Computed values

Crystal  Symmetry  System  Functional  Remark  Result
monoclinic HfO2  P21/c  interstitial N  r²SCAN with HSE06 band edges  further charges may be stable  0–0 transition energy for electron capture starting from charge state 0 3.25 eV; d_FC (electron capture, initial charge state 0) 1.36 eV; average phonon energy for electron capture in charge state 0 68 meV; HR factor S, lower limit (e⁻ capture, charge state 0) 20.1; classical energy barrier to non-radiative electron capture by the defect in charge state 0 0.65 eV; PL peak position for radiative electron capture by the 0 charge state 1.89 eV
1T-VCl2  -  -  r²SCAN-L  -  calculated band gap E_g 2.20 eV
Tl2V3Br8  #12  -  r²SCAN+U+rVV10  -  distance between the nearest vanadium and bromine atoms 2.63 Å; distance between the nearest thallium and bromine atoms 3.20 Å
La2Ni4AlSi  #164  -  r2SCAN meta-GGA  -  electric field gradient V_zz at La -14.9 ×10²¹ V/m²; (V_xx − V_yy)/V_zz at the La site 0.00; La quadrupolar coupling magnitude 74.2 MHz; highest NQR transition frequency for La 15.9 MHz; electric field gradient V_zz at Al 3.34 ×10²¹ V/m²; (V_xx − V_yy)/V_zz at the Al site 0.00
Mg2Ga  #190  -  r2SCAN meta-GGA  -  shear modulus 25 GPa; Young's modulus 65 GPa
Ca2Sn2S5  #36  -  r²SCAN+rVV10  -  B/G 1.96; speed of longitudinal sound waves 3.49 km s⁻¹; shear-wave speed c_s 1.93 km s⁻¹; average sound velocity 2.15 km s⁻¹; θ_Debye 218 K; minimum lattice thermal conductivity κ_min 0.48 W/(m·K)
TaRh5Al4  #123  -  r2SCAN meta-GGA  -  average QTAIM atomic volume of Ta 14.1 Å^3; average QTAIM atomic volume of Rh 20.6 Å^3; average QTAIM atomic volume of Al 4.9 Å^3
Ta4CrW3N4  #107  -  DFT (PBEsol)  -  cell volume per atom 11.9 A^3/atom
CsEuSiS4  #19  at 600 K  r²SCAN+rVV10  -  third- to second-order force ratio F_3/F_2 in percent at classical thermal displacements 28; percentage contribution of four-phonon processes to the scattering of heat-carrying phonons 17; tunnelling contribution as a percentage of thermal conductivity 25
TmPdSn  #189  -  r2SCAN meta-GGA  -  volume-normalised absorption cross-section of a small spherical particle in water over 400–700 nm 15 μm²/μm³; volume-normalised absorption cross-section of a small spherical particle in water over 700–1350 nm 3.0 μm²/μm³
Hf(0001) deposited on Th3N4(0001)  -  -  r²SCAN+rVV10  -  minimum interfacial distance 2.14 Å; interface dipole barrier 1.37 eV
Y2ScZn2  #127  -  r2SCAN meta-GGA  -  net magnetization 0.00 μB per atom
K3Na2TlF6  #12  -  r2SCAN meta-GGA  -  E_f -2.70 eV/atom
Ba2F5  R-3m  -  HSE06 hybrid DFT  -  calculated smallest direct gap 3.25 eV
LiZnPSe4  I-4  -  r²SCAN+rVV10  -  convex hull distance ΔE_hull 23 meV per atom; cohesive energy per atom 3.12 eV/atom; theoretical density 4.09 g cm⁻³
W6PtAl  Pm-3  -  r2SCAN meta-GGA  -  theoretical density 17.71 g cm⁻³; mean distance to the closest neighbouring atom 2.542 Å; unit-cell edge length a 4.990 Å; average W-site bond length (14 nearest neighbors) 2.899 Å
Sr3Y3MgSe8  #166  -  r²SCAN+rVV10  -  N_4d(E_F) of Sr in states/(eV·Sr atom) 0.32; N_4d(E_F) of Y in states/(eV·Y atom) 0.64; N_4p(E_F) of Se in states/(eV·Se atom) 0.024
NdRu3B2  #191  -  r2SCAN meta-GGA  -  bulk modulus K 229 GPa
Fe3Rh4Ge  P4/mmm  -  r2SCAN meta-GGA  -  N_3d(E_F) of Fe in states/(eV·Fe atom) 0.42; N_4d(E_F) of Rh in states/(eV·Rh atom) 0.30; N_4s(E_F) of Ge in states/(eV·Ge atom) 0.025; N_4p(E_F) of Ge in states/(eV·Ge atom) 0.16
AgScSnSeS2  #63  -  r2SCAN meta-GGA  -  electric field gradient V_zz at Ag -16.7 ×10²¹ V/m²; (V_xx − V_yy)/V_zz at the Ag site 0.05; electric field gradient V_zz at Sc 2.97 ×10²¹ V/m²; (V_xx − V_yy)/V_zz at the Sc site 0.21; Sc quadrupolar coupling magnitude 15.8 MHz; highest NQR transition frequency for Sc 3.37 MHz
(210) Zr2Co2In surface  #127  -  r2SCAN meta-GGA  -  work function Φ 3.62 eV
WPt2  #139  -  r²SCAN+SOC  doubtful  average Fermi velocity 2.426 10⁵ m/s
C4H10CaN2O10  #15  electron transport  r²SCAN with spin–orbit coupling  The electrons are so heavy that they may hop rather than move in bands, which the calculation assumes  max. power factor/τ (T = 300 K) 4.9 ×10¹⁰ W/(m K² s)
AgGaO(SeO4)  C2/c  -  r2SCAN meta-GGA  -  single-crystal elastic constant C11 105 GPa; single-crystal elastic constant C12 58.3 GPa; single-crystal elastic constant C13 54.9 GPa; single-crystal elastic constant C22 172 GPa; single-crystal elastic constant C23 78.9 GPa; single-crystal elastic constant C33 204 GPa